First-principles data

Calculations on YHf3N4 [P63/mmc] with r2SCAN yield a vibrational entropy at 50 K of 11.2 J/(mol K), a vibrational entropy at 100 K of 47.2 J/(mol K), a vibrational entropy at 200 K of 116.8 J/(mol K), a vibrational entropy at 298 K of 174.4 J/(mol K), a vibrational entropy at 600 K of 297.6 J/(mol K) and a vibrational entropy at 1000 K of 396.0 J/(mol K). Calculations on BiAsO3 [P21/c] with r2SCAN yield a vibrational entropy at 50 K of 19.0 J/(mol K), a vibrational entropy at 100 K of 48.0 J/(mol K), a vibrational entropy at 200 K of 96.5 J/(mol K), a vibrational entropy at 298 K of 134.0 J/(mol K), a vibrational entropy at 600 K of 210.5 J/(mol K) and a vibrational entropy at 1000 K of 272.0 J/(mol K). With r2SCAN+rVV10, we obtain for K2YbMgBi2 [P-4m2] a vibrational entropy at 50 K of 56.4 J/(mol K), a vibrational entropy at 100 K of 130.2 J/(mol K), a vibrational entropy at 200 K of 223.8 J/(mol K), a vibrational entropy at 298 K of 281.4 J/(mol K), a vibrational entropy at 600 K of 385.2 J/(mol K) and a vibrational entropy at 1000 K of 461.4 J/(mol K). Calculations on monoclinic CsHSO4 with r2SCAN yield a vibrational entropy at 50 K of 34.3 J/(mol K), a vibrational entropy at 100 K of 73.5 J/(mol K), a vibrational entropy at 200 K of 126.7 J/(mol K), a vibrational entropy at 298 K of 165.2 J/(mol K), a vibrational entropy at 600 K of 252.0 J/(mol K) and a vibrational entropy at 1000 K of 328.3 J/(mol K). With r2SCAN, we obtain for Na2SnF6 [P42/mnm] a vibrational entropy at 50 K of 23.4 J/(mol K), a vibrational entropy at 100 K of 72.9 J/(mol K), a vibrational entropy at 200 K of 165.6 J/(mol K), a vibrational entropy at 298 K of 236.7 J/(mol K), a vibrational entropy at 600 K of 380.7 J/(mol K) and a vibrational entropy at 1000 K of 491.4 J/(mol K). With r2SCAN, we obtain for monoclinic Cu2SiS3 [Cc] a vibrational entropy at 50 K of 17.4 J/(mol K), a vibrational entropy at 100 K of 53.4 J/(mol K), a vibrational entropy at 200 K of 118.2 J/(mol K), a vibrational entropy at 298 K of 167.4 J/(mol K), a vibrational entropy at 600 K of 264.0 J/(mol K) and a vibrational entropy at 1000 K of 339.0 J/(mol K). Calculations on LaPt2B [P6222] with r2SCAN yield a vibrational entropy at 50 K of 25.2 J/(mol K), a vibrational entropy at 100 K of 62.8 J/(mol K), a vibrational entropy at 200 K of 113.6 J/(mol K), a vibrational entropy at 298 K of 147.6 J/(mol K), a vibrational entropy at 600 K of 212.8 J/(mol K) and a vibrational entropy at 1000 K of 262.4 J/(mol K). Calculations on Cs4SrI6 [R-3c] with r2SCAN+rVV10 yield a vibrational entropy at 50 K of 189 J/(mol K), a vibrational entropy at 100 K of 353 J/(mol K), a vibrational entropy at 200 K of 536 J/(mol K), a vibrational entropy at 298 K of 645 J/(mol K), a vibrational entropy at 600 K of 835 J/(mol K) and a vibrational entropy at 1000 K of 975 J/(mol K). Calculations on MgPtTeO6 [P-31c] with r2SCAN yield a vibrational entropy at 50 K of 7.2 J/(mol K), a vibrational entropy at 100 K of 29.7 J/(mol K), a vibrational entropy at 200 K of 88.2 J/(mol K), a vibrational entropy at 298 K of 143.1 J/(mol K), a vibrational entropy at 600 K of 272.7 J/(mol K) and a vibrational entropy at 1000 K of 380.7 J/(mol K). With r2SCAN, we obtain for La3B2N4 [Immm] a vibrational entropy at 50 K of 12.6 J/(mol K), a vibrational entropy at 100 K of 48.6 J/(mol K), a vibrational entropy at 200 K of 120.6 J/(mol K), a vibrational entropy at 298 K of 179.1 J/(mol K), a vibrational entropy at 600 K of 308.7 J/(mol K) and a vibrational entropy at 1000 K of 414.9 J/(mol K). Calculations on BaAu2VSe4 [I222] with r2SCAN+rVV10 yield a vibrational entropy at 50 K of 90.4 J/(mol K), a vibrational entropy at 100 K of 178.4 J/(mol K), a vibrational entropy at 200 K of 294.4 J/(mol K), a vibrational entropy at 298 K of 368.8 J/(mol K), a vibrational entropy at 600 K of 505.6 J/(mol K) and a vibrational entropy at 1000 K of 606.4 J/(mol K). With r2SCAN+rVV10, we obtain for SrZn2Sb2 [P-3m1] a vibrational entropy at 50 K of 34.0 J/(mol K), a vibrational entropy at 100 K of 89.0 J/(mol K), a vibrational entropy at 200 K of 165.0 J/(mol K), a vibrational entropy at 298 K of 212.5 J/(mol K), a vibrational entropy at 600 K of 298.5 J/(mol K) and a vibrational entropy at 1000 K of 362.0 J/(mol K). With r2SCAN, we obtain for AgCuAl2O4 [P-6m2] a vibrational entropy at 50 K of 8.8 J/(mol K), a vibrational entropy at 100 K of 32.0 J/(mol K), a vibrational entropy at 200 K of 84.8 J/(mol K), a vibrational entropy at 298 K of 135.2 J/(mol K), a vibrational entropy at 600 K of 250.4 J/(mol K) and a vibrational entropy at 1000 K of 346.4 J/(mol K). Calculations on Co3Ru [P-6m2] with r2SCAN yield a vibrational entropy at 50 K of 6.0 J/(mol K), a vibrational entropy at 100 K of 31.6 J/(mol K), a vibrational entropy at 200 K of 82.0 J/(mol K), a vibrational entropy at 298 K of 117.6 J/(mol K), a vibrational entropy at 600 K of 184.8 J/(mol K) and a vibrational entropy at 1000 K of 235.2 J/(mol K). With r2SCAN, we obtain for Li2O2 [P-62m] a vibrational entropy at 50 K of 1.2 J/(mol K), a vibrational entropy at 100 K of 8.0 J/(mol K), a vibrational entropy at 200 K of 34.0 J/(mol K), a vibrational entropy at 298 K of 60.0 J/(mol K), a vibrational entropy at 600 K of 118.4 J/(mol K) and a vibrational entropy at 1000 K of 166.8 J/(mol K). Experiment gives Li2O2 (P63/mmc) a standard entropy of 13.5 cal/(mol K) (298 K). With r2SCAN, we obtain for SrS2O7 [P-1] a vibrational entropy at 50 K of 41 J/(mol K), a vibrational entropy at 100 K of 88 J/(mol K), a vibrational entropy at 200 K of 162 J/(mol K), a vibrational entropy at 298 K of 220 J/(mol K), a vibrational entropy at 600 K of 351 J/(mol K) and a vibrational entropy at 1000 K of 465 J/(mol K). Calculations on Gd3WO6(BO3) [P63] with r2SCAN yield a vibrational entropy at 50 K of 22 J/(mol K), a vibrational entropy at 100 K of 77 J/(mol K), a vibrational entropy at 200 K of 188 J/(mol K), a vibrational entropy at 298 K of 279 J/(mol K), a vibrational entropy at 600 K of 480 J/(mol K) and a vibrational entropy at 1000 K of 647 J/(mol K). Calculations on Pb2InI5 [I4/mcm] with r2SCAN+rVV10 yield a vibrational entropy at 50 K of 156.8 J/(mol K), a vibrational entropy at 100 K of 276.8 J/(mol K), a vibrational entropy at 200 K of 409.6 J/(mol K), a vibrational entropy at 298 K of 488.0 J/(mol K), a vibrational entropy at 600 K of 627.2 J/(mol K) and a vibrational entropy at 1000 K of 728.8 J/(mol K). With r2SCAN, we obtain for Sr(BH4)2 [Pbcn] a vibrational entropy at 50 K of 15 J/(mol K), a vibrational entropy at 100 K of 43 J/(mol K), a vibrational entropy at 200 K of 96 J/(mol K), a vibrational entropy at 298 K of 138 J/(mol K), a vibrational entropy at 600 K of 236 J/(mol K) and a vibrational entropy at 1000 K of 336 J/(mol K). With r2SCAN, we obtain for Cr3Sn2Se8 [C2/m] a vibrational entropy at 50 K of 56 J/(mol K), a vibrational entropy at 100 K of 169 J/(mol K), a vibrational entropy at 200 K of 350 J/(mol K), a vibrational entropy at 298 K of 469 J/(mol K), a vibrational entropy at 600 K of 690 J/(mol K) and a vibrational entropy at 1000 K of 854 J/(mol K). Calculations on Ag6ZnF12 [R-3] with r2SCAN yield a vibrational entropy at 50 K of 80 J/(mol K), a vibrational entropy at 100 K of 222 J/(mol K), a vibrational entropy at 200 K of 462 J/(mol K), a vibrational entropy at 298 K of 629 J/(mol K), a vibrational entropy at 600 K of 946 J/(mol K) and a vibrational entropy at 1000 K of 1184 J/(mol K). With r2SCAN, we obtain for Li8TaO6 [P-1] a vibrational entropy at 50 K of 8 J/(mol K), a vibrational entropy at 100 K of 36 J/(mol K), a vibrational entropy at 200 K of 129 J/(mol K), a vibrational entropy at 298 K of 222 J/(mol K), a vibrational entropy at 600 K of 440 J/(mol K) and a vibrational entropy at 1000 K of 621 J/(mol K). With r2SCAN, we obtain for Ba3Ga3NbSi2O14 [P321] a vibrational entropy at 50 K of 41 J/(mol K), a vibrational entropy at 100 K of 138 J/(mol K), a vibrational entropy at 200 K of 324 J/(mol K), a vibrational entropy at 298 K of 476 J/(mol K), a vibrational entropy at 600 K of 810 J/(mol K) and a vibrational entropy at 1000 K of 1086 J/(mol K). With r2SCAN+rVV10, we obtain for Ba2BeP2 [Ibam] a vibrational entropy at 50 K of 23.0 J/(mol K), a vibrational entropy at 100 K of 61.0 J/(mol K), a vibrational entropy at 200 K of 121.5 J/(mol K), a vibrational entropy at 298 K of 164.5 J/(mol K), a vibrational entropy at 600 K of 247.0 J/(mol K) and a vibrational entropy at 1000 K of 310.0 J/(mol K). Calculations on Nb4CoP [P4/mcc] with r2SCAN yield a vibrational entropy at 50 K of 9.0 J/(mol K), a vibrational entropy at 100 K of 46.2 J/(mol K), a vibrational entropy at 200 K of 119.4 J/(mol K), a vibrational entropy at 298 K of 172.2 J/(mol K), a vibrational entropy at 600 K of 271.8 J/(mol K) and a vibrational entropy at 1000 K of 347.4 J/(mol K). Calculations on Na2TiCl4 [Pbam] with r2SCAN+U yield a vibrational entropy at 50 K of 25.2 J/(mol K), a vibrational entropy at 100 K of 84.0 J/(mol K), a vibrational entropy at 200 K of 179.2 J/(mol K), a vibrational entropy at 298 K of 243.6 J/(mol K), a vibrational entropy at 600 K of 362.6 J/(mol K) and a vibrational entropy at 1000 K of 450.8 J/(mol K). With r2SCAN, we obtain for Lu(CH3ON)2(HCO2)3 [C2] a vibrational entropy at 50 K of 35 J/(mol K), a vibrational entropy at 100 K of 115 J/(mol K), a vibrational entropy at 200 K of 260 J/(mol K), a vibrational entropy at 298 K of 368 J/(mol K), a vibrational entropy at 600 K of 618 J/(mol K) and a vibrational entropy at 1000 K of 852 J/(mol K). With r2SCAN, we obtain for half-Heusler ScNiSb [F-43m] a vibrational entropy at 50 K of 5.4 J/(mol K), a vibrational entropy at 100 K of 25.5 J/(mol K), a vibrational entropy at 200 K of 63.6 J/(mol K), a vibrational entropy at 298 K of 90.3 J/(mol K), a vibrational entropy at 600 K of 140.7 J/(mol K) and a vibrational entropy at 1000 K of 178.5 J/(mol K). With r2SCAN, we obtain for SrZrGeO5 [C2/c] a vibrational entropy at 50 K of 14.4 J/(mol K), a vibrational entropy at 100 K of 47.2 J/(mol K), a vibrational entropy at 200 K of 113.6 J/(mol K), a vibrational entropy at 298 K of 169.6 J/(mol K), a vibrational entropy at 600 K of 288.8 J/(mol K) and a vibrational entropy at 1000 K of 386.4 J/(mol K). With r2SCAN, we obtain for ScRuSbO6 [P42nm] a vibrational entropy at 50 K of 5.4 J/(mol K), a vibrational entropy at 100 K of 27.0 J/(mol K), a vibrational entropy at 200 K of 88.2 J/(mol K), a vibrational entropy at 298 K of 146.7 J/(mol K), a vibrational entropy at 600 K of 278.1 J/(mol K) and a vibrational entropy at 1000 K of 387.0 J/(mol K). Calculations on Hf2ZrN2 [R-3m] with r2SCAN yield a vibrational entropy at 50 K of 7.5 J/(mol K), a vibrational entropy at 100 K of 32.5 J/(mol K), a vibrational entropy at 200 K of 81.0 J/(mol K), a vibrational entropy at 298 K of 119.0 J/(mol K), a vibrational entropy at 600 K of 198.0 J/(mol K) and a vibrational entropy at 1000 K of 259.5 J/(mol K). Calculations on BiIn2RuO8 [Cmmm] with r2SCAN yield a vibrational entropy at 50 K of 18 J/(mol K), a vibrational entropy at 100 K of 64 J/(mol K), a vibrational entropy at 200 K of 162 J/(mol K), a vibrational entropy at 298 K of 246 J/(mol K), a vibrational entropy at 600 K of 427 J/(mol K) and a vibrational entropy at 1000 K of 574 J/(mol K).